crystal	space group	observed	method	result
FeOF	Pmn2$_{1}$, #31	FeOF (rutile, P42/mnm): density 4.55 g/cm³ (single crystal, X-ray density, X-ray cell)	r2SCAN meta-GGA	density 4.61 g cm⁻³; ΔE vs. competing phases -4 meV per atom; E$_{coh}$ 4.90 eV/atom
NaCuMn3Se4	P-43m	-	r2SCAN meta-GGA	E$_{form}$ -0.86 eV/atom